DFT results

According to DFT-r2SCAN, YMn2B6 (Immm) has a net magnetization of 0.00 Bohr magnetons per atom.
According to LDA+U, InNiGaF6 (P312) has a net magnetization of 0.22 Bohr magnetons per atom.